First-principles data

Within MACE-MPA-0 (machine-learned potential), rhombohedral In$_{3}$GaN$_{4}$ [R3m] is found to have a unit cell volume (hexagonal axes) of 361.4 Å³ and a number of formula units Z of 3.

Within PET-MAD-S 1.6 (machine-learned potential), hexagonal LaAuGe [P$\bar{6}$m2] is found to have a unit cell volume (3 atoms) of 71.55 Å³ and a volume per atom of 23.85 Å³.